Simulation summary

r2SCAN gives KRh2SbAs [I4mm] a R at λ = 450 nm of 42 %, a R at λ = 550 nm of 46 %, a R at λ = 633 nm of 39 % and a R at λ = 650 nm of 38 %. HSE06 predicts that ordered Ge0.5Si0.5S2 [I-4] has a calculated band gap E_g of 3.58 eV. r²SCAN+rVV10 with HSE06 band edges predicts that a thorium-site vacancy (V(Th)) in Ba3ThSe5S2 [Imm2] (remark: further charges may be stable) has a ZPL of the conduction-band-to-defect transition (initial charge state -1) of 1.28 eV, a relaxation energy for electron capture in charge state -1 of 0.42 eV, an average phonon energy for electron capture in charge state -1 of 34 meV, a Huang–Rhys factor (lower bound) for electron capture in the -1 charge state of 12.5, a configuration-coordinate crossing-point barrier for electron capture by the -1 charge state of 0.44 eV and a peak photon energy emitted if electron capture by the -1 charge state is radiative of 0.86 eV. r²SCAN+rVV10 shifted to the HSE06 gap gives Li2CaPuCl8 [P-1] a calculated onset energy in excess of the band gap E_g of 0.49 eV, an energy at which direct absorption first reaches 10 per micrometre of 5.14 eV, a direct absorption coefficient at 589 nm of 0.00 per μm and a theoretical maximum power conversion efficiency of a 0.5 μm thick solar cell from direct absorption of 5.2 %. r²SCAN+SOC predicts that RbGaZrBr6 [P-31c] has a spin-orbit-induced spin splitting in the valence band of 0.00 meV, a valence-band spin-splitting strength α_v of 0.00 eV Å, a spin-splitting energy ΔE (CB) of 0.00 meV and a spin-splitting parameter α of the conduction band of 0.00 eV Å. r²SCAN+rVV10 predicts that Rb2NiCrSe4 [Fddd] has a hull distance of 77 meV/atom, an E_coh of 3.50 eV/atom and a ρ_calc of 4.36 g/cm³. r2SCAN gives ordered Mg0.75Zn0.25O [P-43m] (at 600 K) a median phonon MFP for thermal transport of 24 nm, a κ-weighted median phonon speed of 4.3 km/s and a median phonon scattering time for heat-carrying modes of 6.2 ps. r²SCAN with HSE06 band edges gives Zr vacancy in CaZrV2O8 [I-4m2] (remark: further charges may be stable) a (4−/3−) level relative to the valence band maximum of 2.22 eV and a (4−/3−) level's depth below the conduction band minimum of 1.76 eV. r2SCAN predicts that Mg3Ta2O8 [C2/c] has a rate of change of the top mode's frequency with pressure of 5.7 cm-1/GPa, a −∂ln ν/∂ln V for the topmost phonon mode of 0.73, a lowest mode gamma of vibrations at 50 cm-1 or higher of -3.2 and a bulk modulus (K) of 106 GPa. r2SCAN gives TaFe4Sn [F-43m] an elastic modulus c11 of 265 GPa, an elastic modulus c12 of 126 GPa and an elastic modulus c44 of 101 GPa. r2SCAN gives LaY2InC [P4/mmm] a La 5d partial density of states at the Fermi level per eV per La atom of 0.18, a La 4f partial density of states at the Fermi level per eV per La atom of 0.018, an Y 4d partial density of states at the Fermi level per eV per Y atom of 0.23, an In 5s partial density of states at the Fermi level per eV per In atom of 0.002, an In 5p partial density of states at the Fermi level per eV per In atom of 0.20 and a C 2p partial density of states at the Fermi level per eV per C atom of 0.13. PBEsol gives GaZr4N3 [P63/mmc] a ρ_calc of 7.19 g/cm³, a formation energy with respect to competing phases of 7 meV/atom and a total DOS at the Fermi energy of 0.24 per eV per atom.